First-principles data

* MnBiS2Cl (space group Pnma), (010) surface, 7.7 Å film: HSE06 (remark: not the ground state) mean nearest-neighbor separation 2.469 Å, film thickness (nucleus to nucleus) 6.338 Å, minimum atomic pair distance r_min 2.376 Å
* AgTlO2(11-20) surface (space group R-3m), 6.9 Å thick layer: r2SCAN mean nearest-neighbor separation 2.086 Å, film thickness (nucleus to nucleus) 5.178 Å, minimum atomic pair distance r_min 2.055 Å
* Cr5Ge3C (space group P63/mcm), ε = -3.6% along [0001], all other strain components zero: PBEsol mean nearest-neighbor separation 2.216 Å, shortest C–X distance (X in the first shell) 1.972 Å, distance from carbon to the furthest atom in its first coordination sphere 1.972 Å
* NaRbBi2Se4 (space group C2), constrained to the NaRbBi2S4 lattice: r2SCAN mean nearest-neighbor separation 2.807 Å, ⟨d_NN⟩ (Se site, 5-fold coordination) 3.007 Å